Simulation summary

With rev-vdW-DF2, we obtain for Hf4SSe6Te [P3m1, #156] a volume of the unit cell (12 atoms) of 305.7 Å³. Calculations on TaNiGe2Si2 [F222, #22] with PET-OMat-S (machine-learned potential) yield a volume of the unit cell (24 atoms) of 356.4 Å³. With PET-OMAD-S (machine-learned potential), we obtain for Hf2V3NbN6 [P-6m2, #187] a volume of the unit cell of 116.4 Å³, a number of formula units Z of 1 and a volume per atom of 9.698 Å³. With LDA, we obtain for BaClBr [P4/nmm, #129] a volume of the unit cell of 196.4 Å³ and a number of atoms in the cell of 6. Calculations on Mo2CoS4 [C2/m, #12] with MACE-MPA-0 (machine-learned potential) yield a volume of the unit cell of 214.2 Å³ and a number of atoms in the cell of 14. With vdW-DF3-opt1, we obtain for Zn2SnGeP4 [I-4, #82] a volume of the unit cell of 339.0 Å³ and a number of atoms in the cell of 16. With r²SCAN+rVV10, we obtain for K2NiRuH6 [Fm-3m] a volume of the unit cell of 398.8 Å³ and a number of atoms in the cell of 40. Calculations on ScTi5N6 [C2/m] with r²SCAN yield a volume of the unit cell of 233.8 Å³ and a number of formula units Z of 2. Calculations on GeC [P-6m2, #187] with TM yield a volume of the unit cell (8 atoms) of 96.12 Å³. Calculations on InAl3PAs3 [Pmm2] with MACE-MPA-0 (machine-learned potential) yield a volume of the unit cell (8 atoms) of 192.1 Å³. Calculations on HfGaAl2 [I4/mmm, #139] with r²SCAN yield a volume of the unit cell of 136.0 Å³ and a number of atoms in the cell of 8. Calculations on 2H-BaNiO3 [P63/mmc] with HSE06 yield a volume of the unit cell of 131.8 Å³ and a number of atoms in the cell of 10. Calculations on Te3MoO12 [Cmmm, #65] with LDA yield a volume of the unit cell (32 atoms) of 426.5 Å³. Calculations on AgCuPdSn [Pm, #6] with PET-OMat-S (machine-learned potential) yield a volume of the unit cell of 134.0 Å³, a number of formula units Z of 2 and a volume per atom of 16.74 Å³. Calculations on La2NiMnO6 [P63/mmc] with r²SCAN+rVV10 yield a volume of the unit cell of 248.2 Å³, a number of formula units Z of 2 and a volume per atom of 12.41 Å³. Calculations on KSiH3 [Pnma, #62] with HSE06+D3 yield a volume of the unit cell of 295.2 Å³, a number of formula units Z of 4 and a volume per atom of 14.76 Å³. Calculations on Pb3ZnS2Se2 [R3m] with SevenNet-0 (machine-learned potential) yield a volume of the unit cell (hexagonal axes) of 636.7 Å³ and a number of formula units Z of 3. With r²SCAN+rVV10, we obtain for Sb2(SO4)3 [C2] a volume of the unit cell of 489.3 Å³ and a number of formula units Z of 2. With PBE, we obtain for MgHf2O5 [Cmcm, #63] a volume of the unit cell (32 atoms) of 434.6 Å³ and a volume per atom of 13.58 Å³. Calculations on RbReF6 [R-3m, #166] with r²SCAN yield a volume of the unit cell (hexagonal axes, Z = 3) of 397.2 Å³. With PBEsol, we obtain for RbSn2N3O12 [R-3, #148] a volume of the unit cell (hexagonal axes, Z = 6) of 1199 Å³. With r²SCAN, we obtain for MoN9 [I4/m] a volume of the unit cell (Z = 2) of 338.2 Å³. Calculations on FeAu [P4/mmm] with r²SCAN yield a volume of the unit cell (2 atoms) of 30.12 Å³. Calculations on Ta2O2(SO4)3 [Pna2_1, #33] with r²SCAN yield a volume of the unit cell of 1014 Å³ and a number of formula units Z of 4.